Simulation summary

According to DFT (r2SCAN), SrMgNiGa (space group R3m) has a ΔE$_f$ of -0.24 eV atom⁻¹.
According to DFT (r2SCAN), RhIn$_2$ (space group I4/mcm) (remark: doubtful: the cell's symmetry or starting geometry may have kept it from a lower structure) has a ΔE$_f$ of -0.41 eV atom⁻¹.
According to DFT (r2SCAN), HgCdSe$_2$ (space group R3m) has a ΔE$_f$ of -0.51 eV atom⁻¹.
According to DFT (r2SCAN), Co3PtAl2 (space group Cm) (remark: doubtful) has a ΔE$_f$ of -0.31 eV atom⁻¹.